* NaPu₄Br₁₀ [I4/m]: r²SCAN+U resistivity × MFP, worst axis 187 ×10⁻¹⁶ Ω m², spin polarization of the current 100 %
* Pt₃S₂Se₂Te₂ [P3m1], +3% axial strain in the [112̄0] direction: r²SCAN+rVV10 a-axis lattice constant 3.795 Å, c-axis length 15.20 Å, volumetric mass density 9.146 g cm⁻³, mean nearest-neighbor separation 2.523 Å, shortest bond length from Te to its first coordination sphere 2.609 Å, maximum first-shell Te–neighbour separation r_max 2.641 Å
* ErPd₂Si [Pnma], V_Pd⁰ defect, palladium-rich environment: r²SCAN defect formation energy 2.19 eV
* Ba₂Co₂RhAuB₄ [C222]: GGA-PBEsol lowest zone-center optical phonon frequency (negative if imaginary) 85.83 cm⁻¹
* CaAl2O4 [P21/m], Ag substituting for Ca, 1 in 4: HSE12s calculated maximum gap around the Fermi energy 3.646 eV, calculated energy gap between occupied and unoccupied states 2.486 eV, total spin magnetic moment of the cell 1 μ_B, largest on-site spin moment 0.486 μ_B
* TiPdGe/GaN(0001̄) contact: r²SCAN with HSE06 band edges (remark: this method failed its lab check) barrier height ΦBn 1.39 eV, barrier height ΦBp 1.76 eV
* MgZrSb₂ [Imm2]: r²SCAN+rVV10 formation enthalpy -0.59 eV per atom
* Sc2RhGa [P4/mmm]: r²SCAN plasma energy 4.64 eV, Fermi-surface rms average of vF 5.27 ×10⁵ m/s, product of resistivity and mean free path 12.8 ×10⁻¹⁶ Ω m², smallest intraband plasma frequency 4.57 eV, largest principal plasma frequency 4.79 eV, ρλ along the most favorable axis 12.7 ×10⁻¹⁶ Ω m²
* Sc5GaSb3 [Pnma]: r²SCAN net spin magnetic moment including spin–orbit interaction 0.66 μB per formula unit
* AgNi(CO3)2 [C2/c]: r²SCAN+U first-order pressure coefficient of the electronic gap 5.4 meV/GPa, calculated V(dE_g/dV) -0.54 eV, calculated direct band gap deformation potential ∂Eg,dir/∂ln V -0.52 eV, normalized volume derivative of the magnetic moment, (V/M)(dM/dV) 0.07, bulk modulus 99.6 GPa
* Ni₂Pt [Cmcm]: GGA-PBEsol minority-spin electron-phonon coupling constant λ 0.39, minority-spin transport electron-phonon coupling constant 0.42
* full-Heusler MgPd₂Sb(110) slab, film 11.4 angstroms in thickness: WC calculated band gap 0.00 eV